Compound & Symmetry & Functional & Result \\
\hline
stishovite (SiO2) & P42/mnm & r2SCAN+rVV10 & unit cell volume 46.50 Å³; number of atoms in the cell 6 \\
W2Si & I4/mcm & hybrid DFT (HSE06) & unit cell volume (Z = 4) 171.9 Å³ \\
Tm$_{2}$Sn$_{2}$O$_{7}$ & Fd$\bar{3}$m, cubic & DFT (r2SCAN) & unit cell volume (Z = 8) 1091 Å³ \\
SrGa2Al & Pnma & DFT (PBEsol) & unit cell volume 356.8 Å³; number of atoms in the cell 16 \\
Ba2RhTiO6 & Fm-3m & DFT (r2SCAN) & conventional cell volume 510.0 Å³; number of atoms in the cell 40; volume per atom 12.75 Å³ \\
SOBr$_{2}$ & P2$_{1}$/m, monoclinic & rVV10 & unit cell volume (8 atoms) 206.3 Å³ \\
BaMg$_{2}$LaCo & P4/mmm, tetragonal & AM05 & conventional cell volume 137.9 Å³; number of formula units Z 1; volume per atom 27.58 Å³ \\
Zr$_{2}$SnPtSe$_{8}$ & P3m1, trigonal & rVV10 & unit cell volume 302.9 Å³; number of atoms in the cell 12 \\
HfMoGe$_{4}$ & C2/m, monoclinic & r2SCAN+SOC & unit-cell volume (12 atoms) 196.7 Å³ \\
Mg$_{2}$Tc$_{3}$Ge & P6$_{3}$/mmc, hexagonal & DFT (PBEsol) & cell volume (12 atoms) 192.5 Å³ \\
LaNiCuSi2 & I-4m2 & DFT (r2SCAN) & unit cell volume 166.1 Å³; number of atoms in the cell 10; volume per atom 16.61 Å³ \\
Mn$_{3}$Fe & Pm$\bar{3}$m, cubic & PET-OMAD-S (machine-learned potential) & unit-cell volume 40.89 Å³; number of atoms in the cell 4 \\
rubidium potassium silver arsenide RbK2Ag3As2 & R-3m, #166 & r2SCAN+rVV10 & cell volume (hexagonal axes, Z = 3) 656.9 Å³ \\
MgTi$_{6}$C$_{3}$O$_{6}$ & P$\bar{3}$1m, trigonal & DFT (r2SCAN) & cell volume V 172.3 Å³; number of formula units Z 1; volume per atom 10.77 Å³ \\
BaRuGe & Cmcm, orthorhombic & DFT (r2SCAN) & unit cell volume (Z = 4) 373.1 Å³; volume per atom 31.09 Å³ \\
Hf3ZrN4 & R-3m & DFT (r2SCAN) & volume of the conventional unit cell (hexagonal axes) 281.0 Å³; number of atoms in the cell 24 \\